DFT results

rhombohedral Ca2MnWO6 (calcium manganese tungsten oxide) (R3) by r2SCAN+U => E above hull 25 meV/atom, density ρ 5.58 g/cm3
triclinic PbCl6F2 (P-1) by r2SCAN+rVV10 => E above hull 95 meV/atom, E_coh 2.33 eV per atom, density ρ 3.51 g/cm3, SOC-corrected formation energy -0.882 eV per atom
Ba3P2S8 (P-3m1) by r2SCAN+rVV10 => E above hull 0.0 meV/atom, E_coh 4.46 eV per atom, density ρ 3.68 g/cm3
orthorhombic ordered Sn0.75Ge0.25Se (Pmn21) by r2SCAN+rVV10 => E above hull 55 meV/atom, E_coh 3.52 eV per atom, density ρ 5.86 g/cm3, SOC-corrected formation energy -0.356 eV per atom
monoclinic Sr2CrAmO6 (strontium chromium americium oxide) (P21/c) by r2SCAN+U => E above hull 22 meV/atom, density ρ 7.10 g/cm3, SOC-corrected formation energy -2.956 eV per atom
monoclinic Cu3O2F2 (P21/c) by r²SCAN => E above hull 43 meV/atom, E_coh 3.92 eV per atom, density ρ 5.43 g/cm3
Ba2P2O7 (Pnma) by r²SCAN => E above hull 0.0 meV/atom, E_coh 5.81 eV per atom, density ρ 4.10 g/cm3; vs measured: density = 3.9 g/cm³ (orthorhombic, 293 K)
monoclinic SrSe3 (strontium selenide) (P21) by r2SCAN+rVV10 => E above hull 91 meV/atom, E_coh 3.62 eV per atom, density ρ 4.72 g/cm3